First-principles data

Bi6 O18 Ti3 W1 in P1
functional: DFT (r2SCAN)
electron effective mass along the b axis: 0.70 m_e
a-axis electron effective mass: 1.6 m_e

Ga1 Mg1 Y1 in P6$_{3}$/mmc
functional: DFT (r2SCAN)
enthalpy of formation: -0.5 eV per atom